[DFT-r2SCAN] Au2SnZr (space group P4/mmm, no. 123): unscreened intraband plasma energy = 5.07 eV, lowest principal unscreened plasma frequency = 4.67 eV, lowest volume plasmon energy E_p = 12.76 eV, solar absorptance of an opaque sample = 44 %, luminous transmittance of a 10 nm thick film = 23 %, hyperbolic bandwidth = 0.00 eV
[DFT-r2SCAN] largely disordered Zn3Os deposited on HfO2, with 4.5 interfacial O atoms per nm² (remark: a learned potential made the glass; this method failed its lab check): effective gate work function φ_m,eff = 4.530 eV
[r²SCAN+U+rVV10] Cl6MnNiRb2 (space group R-3m, no. 166): E_hull = 7 meV per atom, mass per unit volume = 3.36 g/cm3
[r²SCAN+U] F19Fe10O (space group Amm2, no. 38): volume = 12.1 A^3/atom
[optB86b-vdW] PPt3Y (space group P4mm, no. 99), (001) biaxial strain, ε = -3%: lowest q = 0 optical phonon frequency ν_opt (minus sign if imaginary) = 80.26 cm^-1
[DFT-r2SCAN] Cd4Pt2Sr (space group P42/mnm, no. 136): reflectance at 450 nm = 53 %, reflectance at 550 nm = 57 %, reflectance at 633 nm = 64 %, reflectance at 650 nm = 64 %
[r²SCAN with HSE06 band edges] FeRuSiTi (space group F-43m, no. 216), substitutional C impurity at the Si site, defect formation energy minimized over growth conditions: defect formation enthalpy with the Fermi energy at midgap = 5.19 eV
[r²SCAN+rVV10] Cs2CuBr5 (space group I4mm): formation energy = -1.19 eV atom⁻¹